Simulation summary

| formula | symmetry | functional | result |
|---|---|---|---|
| ordered ZnSe$_{0.5}$S$_{0.5}$ | #31 | Stillinger-Weber (force field) | unit-cell volume (8 atoms) 171.3 Å³ |
| La8InAl7O24 | Pm-3m | DFT (r2SCAN) | conventional cell volume 450.0 Å³; number of atoms in the cell 40 |
| CdHg2Zn5S8 | Pm | DFT-LDA | unit-cell volume 331.3 Å³; number of formula units Z 1; volume per atom 20.71 Å³ |
| WC-type ZrTe | - | DFT (PBEsol) | unit cell volume 46.34 Å³; number of formula units Z 1 |
| ScInAl$_{4}$N$_{6}$ | #8 | DFT (PBEsol) | cell volume V (Z = 2) 280.8 Å³ |
| KNiCrF$_{6}$ | #74 | r2SCAN+U+rVV10 | unit-cell volume (36 atoms) 519.8 Å³ |
| La$_{2}$Y$_{3}$S$_{4}$ | #12 | DFT (r2SCAN) | volume of the unit cell 445.0 Å³; number of atoms in the cell 18 |
| Al$_{2}$PAs | #160 | PBE+D4 | cell volume (hexagonal axes) 258.0 Å³; number of formula units Z 3 |
| α-Ga$_{4}$GeO$_{8}$ | - | MACE-MPA-0 (machine-learned potential) | volume of the unit cell (26 atoms) 293.9 Å³ |
| VPt$_{6}$Pd | #123 | DFT (r2SCAN) | cell volume 119.0 Å³; number of atoms in the cell 8 |
| Fe2CoPt | R3m | PET-OMat-S (machine-learned potential) | unit-cell volume (hexagonal axes) 154.0 Å³; number of formula units Z 3 |
| NaCl-type NaH | - | PBEsol+D3 | unit cell volume 106.1 Å³; number of atoms in the cell 8 |
| BaMgTe$_{2}$ | #166 | DFT (r2SCAN) | conventional cell volume (hexagonal axes, 12 atoms) 412.7 Å³ |
| SbF3 | Cmcm | PET-OMat-S+D3(BJ) (machine-learned potential) | unit cell volume (16 atoms) 228.7 Å³ |
| V$_{3}$P$_{2}$ | #62 | DFT (r2SCAN) | unit cell volume (Z = 4) 259.4 Å³; volume per atom 12.97 Å³ |
| Nb1 Rh2 Ru2 W1 | Imm2 | hybrid DFT (HSE06) | cell volume V (12 atoms) 179.8 Å³; volume per atom 14.98 Å³ |
| RuRh$_{2}$NiAl$_{4}$ | #99 | SevenNet-0 (machine-learned potential) | volume of the unit cell 105.6 Å³; number of atoms in the cell 8; volume per atom 13.20 Å³ |
| Pd$_{6}$Ag$_{5}$As | #71 | DFT (r2SCAN) | cell volume 383.3 Å³; number of formula units Z 2 |
| Sr$_{2}$Pd$_{7}$ | #166 | DFT (r2SCAN) | cell volume V (hexagonal axes, Z = 6) 1031 Å³ |
| TaCu$_{6}$Al$_{5}$ | #65 | hybrid DFT (HSE06) | unit-cell volume (Z = 2) 329.0 Å³ |
| CrCdSTe | #156 | MACE-MPA-0 (machine-learned potential) | unit cell volume 89.37 Å³; number of formula units Z 1; volume per atom 22.34 Å³ |
| BaPdP$_{2}$O$_{7}$ | #62 | DFT (r2SCAN) | unit-cell volume (44 atoms) 642.4 Å³; volume per atom 14.60 Å³ |
| face-centered cubic Nb | - | MEAM (force field) | cell volume V (4 atoms) 72.30 Å³ |
| ScZr3 | P4/mmm | PET-OMat-S (machine-learned potential) | unit-cell volume (4 atoms) 93.70 Å³; volume per atom 23.42 Å³ |